Simulation summary

r²SCAN+rVV10 and r²SCAN gives HfP$_2$O$_6$F$_2$ (P$\bar{3}$m1) a Frohlich constant for electrons of 3.54, an e⁻ polaron binding energy of 264 meV, an electron polaron effective mass of 2.9 m0, a Fröhlich polaron coupling constant for holes of 5.50 and a mean longitudinal optical phonon energy of 71 meV.